Computed values

formula  symmetry  case  functional  Np isomer shift δ (vs. NpAl2) [mm/s]
VNpI6  P-31m  237Np Mössbauer spectroscopy  r²SCAN+rVV10  4
NpBa4N5  I4  237Np Mössbauer spectroscopy  DFT (r2SCAN)  -61